DFT results

| formula | symmetry | system | method | result |
|---|---|---|---|---|
| CuNi7Mn2O10 | C2/m | - | r2SCAN+U | ρ_calc 6.48 g/cc |
| rhombohedral Mg2CuAl3 | R-3m | - | r2SCAN meta-GGA | α_sol (flat surface) 19 %; plasmonic figure of merit −ε′/ε″ at 555 nm 1.05; R at 555 nm 76 %; visible light transmittance of a film 10 nm thick 15 %; ΔR between polarizations at 555 nm 20 points; ratio of the second-largest to the largest principal plasma energy 1 |
| orthorhombic BeICl | Cmmm | carriers: holes | a model fitted to full electron-phonon transport (PBEsol, on bands fitted to HSE06's, with spin-orbit coupling) | highest direction-averaged hole power factor (PF), modeled by a fit to full matrix elements 4.4 μW/(cm K²) |
| Sc2BC2 | I4/mmm | - | r2SCAN meta-GGA | ρ_calc 3.50 g/cc; ΔE vs. competing phases -25 meV/atom; cohesive energy (E_coh) 6.60 eV/atom; electronic DOS g(E_F) 0.35 per eV per atom |
| orthorhombic TbNi2B6 | Cmmm | - | r2SCAN meta-GGA | V/N 9.1 Å^3/atom |
| rhombohedral CoFeO3 | R3c | - | DFT (PBE) | maximum local magnetic moment 3.26 μB; magnetic polarization J 0.00 T; energy by which FM order is favored over the best competing order -346 meV per magnetic atom |
| Ho5In3 | Pbam | - | r2SCAN meta-GGA | ρ_calc 8.75 g/cc; ΔE vs. competing phases 37 meV/atom; electronic DOS g(E_F) 0.71 per eV per atom |
| tetragonal Nb8AsSe | P4/nmm | - | r2SCAN meta-GGA | formation energy from the elements -0.32 eV/atom |
| GaIrS3 | Cmc21 | - | HSE06 hybrid DFT | calculated energy band gap 2.40 eV |
| ScGa2 | Imma | - | r2SCAN meta-GGA | intrinsic resistivity at 300 K 26.3 μΩ cm |
| orthorhombic NiO2 | Pnma | - | r2SCAN meta-GGA | ρ_calc 5.59 g/cc; cohesive energy (E_coh) 4.29 eV/atom |
| orthorhombic ZrFe4Si2 | Cmmm | - | r2SCAN meta-GGA | formation energy from the elements -0.34 eV/atom |